Calculated properties

Calculations on electrons in BiB2O4F (space group P32) with HSE06 + SOC yield a highest power factor over relaxation time (300 K) of 6.7 ×10¹⁰ W/(m K² s), a highest power factor over relaxation time (600 K) of 7.9 ×10¹⁰ W/(m K² s) and a highest power factor over relaxation time (900 K) of 8.4 ×10¹⁰ W/(m K² s).
With HSE06 + SOC, we obtain for electrons as charge carriers in Cu$_{2}$GaBS$_{4}$ (space group I$\bar{4}$, tetragonal) a Seebeck coefficient at 900 K (doping 1e+18 per cm³) of -678 μV/K, a Seebeck coefficient at 900 K (doping 1e+19 per cm³) of -481 μV/K, a Seebeck coefficient at 900 K (doping 1e+20 per cm³) of -294 μV/K and a Seebeck coefficient at 900 K (doping 1e+21 per cm³) of -141 μV/K.